According to PBEsol+DMFT at 600 K with a fixed double counting, paramagnetic, YFeAl (Pnma, #62) (double counting: fixed, bands: pbesol, kelvin: 600) has an energy gap from paramagnetic DMFT of 0.0 eV, a DMFT mass renormalization of 2.39, a Sommerfeld coefficient γ per formula unit from DMFT of 19.4 mJ/(mol K²), a largest PM-state long-lived site magnetic moment along one axis calculated with DMFT of 1.43 μB and a maximum DMFT instantaneous local moment √⟨m_z²⟩ of 2.16 μB.

According to PBEsol+DMFT at 600 K with a fixed double counting, paramagnetic, Ni<sub>2</sub>Pt<sub>3</sub> (C2/m, #12) (double counting: fixed, bands: pbesol, kelvin: 600) has an energy gap from paramagnetic DMFT of 0.0 eV, a DMFT mass renormalization of 1.48, a Sommerfeld coefficient γ per formula unit from DMFT of 33.4 mJ/(mol K²), a largest PM-state long-lived site magnetic moment along one axis calculated with DMFT of 0.33 μB and a maximum DMFT instantaneous local moment √⟨m_z²⟩ of 1.06 μB.

At the r²SCAN+DMFT at 600 K with a fixed double counting, paramagnetic level, HfFe4P2 (P42/mnm) (double counting: fixed, bands: r2scan, kelvin: 600) shows an energy gap from paramagnetic DMFT of 0.0 eV, a largest PM-state long-lived site magnetic moment along one axis calculated with DMFT of 0.70 μB and a maximum DMFT instantaneous local moment √⟨m_z²⟩ of 1.86 μB.

According to PBEsol+DMFT at 600 K with a fixed double counting, paramagnetic, Ti<sub>4</sub>AlGe<sub>6</sub>Si (I-4m2, #119) has an energy gap from paramagnetic DMFT of 0.0 eV, a DMFT mass renormalization of 1.15, a Sommerfeld coefficient γ per formula unit from DMFT of 5.9 mJ/(mol K²), a maximum DMFT instantaneous local moment √⟨m_z²⟩ of 1.65 μB and a largest PM-state long-lived site magnetic moment along one axis calculated with DMFT of 0.06 μB.

According to r²SCAN+DMFT at 600 K with a fixed double counting, paramagnetic, Hf<sub>2</sub>TiN (Immm, #71) (double counting: fixed, bands: r2scan, kelvin: 600) has an energy gap from paramagnetic DMFT of 0.0 eV, a DMFT mass renormalization of 1.07, a Sommerfeld coefficient γ per formula unit from DMFT of 4.2 mJ/(mol K²), a largest PM-state long-lived site magnetic moment along one axis calculated with DMFT of 0.09 μB and a maximum DMFT instantaneous local moment √⟨m_z²⟩ of 1.52 μB.

At the r²SCAN+DMFT at 600 K with a fixed double counting, paramagnetic level, Nb<sub>2</sub>W<sub>6</sub>Mn (P-3m1, #164) (double counting: fixed, bands: r2scan, kelvin: 600) shows an energy gap from paramagnetic DMFT of 0.0 eV, a DMFT mass renormalization of 1.10, a Sommerfeld coefficient γ per formula unit from DMFT of 9.8 mJ/(mol K²), a largest PM-state long-lived site magnetic moment along one axis calculated with DMFT of 0.21 μB and a maximum DMFT instantaneous local moment √⟨m_z²⟩ of 2.00 μB.

According to PBEsol+DMFT at 600 K with a fixed double counting, paramagnetic, VCoAl<sub>2</sub> (P4/mmm, #123) (double counting: fixed, bands: pbesol, kelvin: 600) has an energy gap from paramagnetic DMFT of 0.0 eV, a DMFT mass renormalization of 1.39, a Sommerfeld coefficient γ per formula unit from DMFT of 6.9 mJ/(mol K²), a largest PM-state long-lived site magnetic moment along one axis calculated with DMFT of 0.27 μB and a maximum DMFT instantaneous local moment √⟨m_z²⟩ of 1.88 μB.

According to r²SCAN+DMFT at 600 K with a fixed double counting, paramagnetic, Fe<sub>2</sub>OsAl (Imma, #74) (double counting: fixed, kelvin: 600) has an energy gap from paramagnetic DMFT of 0.0 eV.

At the PBEsol+DMFT at 600 K with a fixed double counting, paramagnetic level, CoNiSi (Pnma, #62) shows an energy gap from paramagnetic DMFT of 0.0 eV, a DMFT mass renormalization of 1.53, a Sommerfeld coefficient γ per formula unit from DMFT of 9.5 mJ/(mol K²), a maximum DMFT instantaneous local moment √⟨m_z²⟩ of 1.40 μB and a largest PM-state long-lived site magnetic moment along one axis calculated with DMFT of 0.30 μB.

At the r²SCAN+DMFT at 600 K with a fixed double counting, paramagnetic level, Nd2Fe15Co2 (R-3m) (remark: 4f levels left out; 4f moments left out) shows an energy gap from paramagnetic DMFT of 0.0 eV, a maximum DMFT instantaneous local moment √⟨m_z²⟩ of 2.29 μB and a largest PM-state long-lived site magnetic moment along one axis calculated with DMFT of 1.58 μB.

According to PBEsol+DMFT at 600 K with a fixed double counting, paramagnetic, A-site-ordered perovskite YCu3Mn4O12 (Im-3) (double counting: fixed, bands: pbesol, kelvin: 600) has an energy gap from paramagnetic DMFT of 0.0 eV, a largest PM-state long-lived site magnetic moment along one axis calculated with DMFT of 3.00 μB and a maximum DMFT instantaneous local moment √⟨m_z²⟩ of 3.25 μB.

At the r²SCAN+DMFT at 600 K with a fixed double counting, paramagnetic level, β-V<sub>3</sub>S shows an energy gap from paramagnetic DMFT of 0.0 eV, a DMFT mass renormalization of 1.23, a Sommerfeld coefficient γ per formula unit from DMFT of 6.3 mJ/(mol K²), a maximum DMFT instantaneous local moment √⟨m_z²⟩ of 1.84 μB and a largest PM-state long-lived site magnetic moment along one axis calculated with DMFT of 0.11 μB.